DFT results

MACE-MPA-0 (machine-learned potential) gives In3GaAl2N6 (Cm, No. 8) a volume of the conventional unit cell of 319.8 Å³, a number of atoms in the cell of 24 and a volume per atom of 13.33 Å³.

revPBE0 predicts that Rb2TlKH4 (Cmmm, No. 65) has a unit cell volume of 408.5 Å³, a number of formula units Z of 2 and a volume per atom of 25.53 Å³.

vdW-DF3-opt2 gives MnB4 (P2_1/c, No. 14) a cell volume (20 atoms) of 143.4 Å³.

GGA-PBE predicts that TiTa2NbN4 (R3m) has a unit-cell volume (hexagonal axes) of 252.2 Å³ and a number of formula units Z of 3.

AM05 gives LiBiO3 (R-3c, No. 167) a cell volume (hexagonal axes, 30 atoms) of 377.5 Å³ and a volume per atom of 12.58 Å³.

HISS predicts that Hg2MgTe3 (P-3m1, No. 164) has a unit cell volume (Z = 1) of 164.7 Å³.

MS-PBEl gives CsRbMg2P2 (P4mm, No. 99) a unit cell volume of 178.7 Å³ and a number of formula units Z of 1.

rVV10 gives ZrSn3Se8 (P2/m, No. 10) a cell volume (12 atoms) of 323.2 Å³.